1. NaGeTaO$_{5}$ (space group C2/c, No. 15), evaluated at temperature T = 300 K: r²SCAN third- to second-order force ratio F$_{3}$/F$_{2}$ in percent at classical thermal displacements 16, four-phonon share of heat-carrying phonon scattering in per cent 21, Wigner coherence term as a percentage of total κ$_{L}$ 19
2. I4/mcm Cr5B3(101) on Fm-3m TiN(100), fit 2: r2SCAN+rVV10 work of interfacial separation 2.61 J/m², minimum interfacial distance 1.49 Å, work function of Cr$_{5}$B$_{3}$ minus that of TiN 2.08 eV
3. Ga$_{3}$Pd$_{4}$CaSr$_{2}$ (space group P$\bar{4}$m2, No. 115): r²SCAN zz component of the Sr electric-field-gradient tensor in its principal axis system -1.90 ×10²¹ V/m², η of the EFG at Sr 0.88, Sr quadrupolar coupling magnitude 14.0 MHz, highest-frequency Sr NQR line 2.18 MHz, zz component of the Ca electric-field-gradient tensor in its principal axis system 3.08 ×10²¹ V/m², η of the EFG at Ca 0.00
4. NiRh2F12 (space group P-1): r2SCAN+U+rVV10 magnetic moment 0.0 μB/atom
5. CaSc5Al3 (space group P63/mcm): r²SCAN m(Al) -0.03 Bohr magnetons
6. AgCa$_{8}$N$_{4}$ (space group I4/m, No. 87): r²SCAN magnetic moment 0.1 μB/atom
7. RuDySr$_{2}$O$_{6}$ (space group P2$_{1}$/c, No. 14): HSE optical dielectric constant 4.82, refractive index 2.19, refractive index anisotropy (Δn) 0.017, below-bandgap Fresnel reflectance 0.140, electronic dipole polarizability 18.3 Å³ per formula unit
8. C6H14O6 (space group P21): r2SCAN+rVV10 formation enthalpy -0.6 eV per atom